crystal & symmetry & theory & remark & result \\
\hline
SnS$_2$ & #205 & r2SCAN+rVV10 & - & unit cell volume 250.6 Å³; number of formula units Z 4 \\
KZrS$_2$ & #166 & r2SCAN+rVV10 & - & volume of the unit cell (hexagonal axes, 12 atoms) 266.0 Å³; volume per atom 22.17 Å³ \\
GeSi$_2$C$_2$Sn & #8 & SevenNet-0 (machine-learned potential) & doubtful: it relaxed to a cell whose proportions differ from the given one's by over 8% & unit cell volume 180.2 Å³; number of formula units Z 2 \\
CoWP & #62 & PET-MAD-S 1.6 (machine-learned potential) & - & unit cell volume 144.4 Å³; number of formula units Z 4 \\
La2CuN & Cmcm & r2SCAN & - & cell volume 342.2 Å³; number of atoms in the cell 16 \\
KCuTe & #194 & PBE & - & unit cell volume (Z = 2) 178.1 Å³; volume per atom 29.68 Å³ \\
BaRhSi$_3$ & #42 & PBEsol & - & volume of the conventional unit cell 376.1 Å³; number of atoms in the cell 20 \\
Cu3Te2 & P4mm & r2SCAN+rVV10 & - & unit cell volume 96.15 Å³; number of atoms in the cell 5 \\
K$_2$CdSnS$_3$Se & #8 & PBEsol & - & cell volume (Z = 2) 452.5 Å³ \\
NbGeTe$_4$ & #36 & rVV10 & - & cell volume (24 atoms) 704.0 Å³ \\
In$_2$AsSb & #156 & rSCAN & - & volume of the conventional unit cell 126.5 Å³; number of atoms in the cell 4 \\
HfNi$_2$GaAs & #107 & PBEsol & - & unit cell volume 144.3 Å³; number of atoms in the cell 10 \\
vistepite (Mn$_4$SnH$_2$Si$_4$B$_2$O$_{18}$) & - & r2SCAN+U & - & unit cell volume 341.0 Å³; number of atoms in the cell 31; volume per atom 11.00 Å³ \\
CaLa$_3$Ni$_4$O$_{12}$ & #111 & r2SCAN & - & cell volume V 218.8 Å³; number of formula units Z 1 \\
Mg3ZnS3Te & R3m & PBEsol & - & volume of the conventional unit cell (hexagonal axes) 575.6 Å³; number of formula units Z 3; volume per atom 23.98 Å³ \\
Rb$_2$In$_2$PoTe & #2 & PET-MAD-S 1.6 (machine-learned potential) & - & unit cell volume 485.4 Å³; number of formula units Z 2; volume per atom 40.45 Å³ \\
CuZnS$_2$ & #156 & PET-OMat-S (machine-learned potential) & - & conventional cell volume (Z = 1) 75.72 Å³ \\
Mn$_2$CoAl & #216 & PET-OMat-S (machine-learned potential) & - & unit-cell volume (16 atoms) 185.7 Å³; volume per atom 11.61 Å³ \\
C$_5$H$_5$Br$_2$N & #29 & r2SCAN+D3(BJ) & - & unit cell volume (Z = 4) 678.6 Å³ \\
Zn$_8$PdPt & #83 & r2SCAN & - & cell volume V (Z = 1) 139.3 Å³ \\
TaW$_2$Mo & #47 & EAM (force field) & - & unit cell volume (Z = 1) 65.10 Å³; volume per atom 16.28 Å³ \\
ZrSiO & P4/nmm & r2SCAN & - & conventional cell volume 79.38 Å³; number of formula units Z 2; volume per atom 13.23 Å³ \\
K$_2$Cu$_2$ThS$_4$ & #12 & HSE06 & - & volume of the unit cell 421.7 Å³; number of atoms in the cell 18 \\
TbRhIn$_5$ & #123 & PBE & - & conventional cell volume 164.3 Å³; number of formula units Z 1 \\
Ti$_6$CuSn$_2$ & #189 & PBEsol & - & unit-cell volume (9 atoms) 155.6 Å³ \\
BaSr$_3$Sb$_2$O & #107 & r2SCAN & - & unit cell volume (14 atoms) 449.3 Å³ \\
Te & #12 & PBE+D3 & doubtful: it relaxed to a cell whose proportions differ from the given one's by over 8% & unit cell volume (6 atoms) 195.1 Å³ \\
RbCdSbCl$_6$ & #149 & r2SCAN & - & cell volume 295.6 Å³; number of atoms in the cell 9 \\
VCr$_2$CoAs$_3$ & #12 & r2SCAN+rVV10 & - & volume of the unit cell (28 atoms) 425.3 Å³ \\
Mo$_2$P & #141 & PET-OMat-S (machine-learned potential) & - & cell volume V 188.3 Å³; number of formula units Z 4; volume per atom 15.69 Å³ \\
Hf$_2$MnCd$_2$ & #139 & r2SCAN & - & volume of the unit cell (10 atoms) 198.0 Å³ \\
BaWS$_4$ & #88 & r2SCAN+rVV10 & - & unit cell volume (Z = 4) 675.8 Å³; volume per atom 28.16 Å³ \\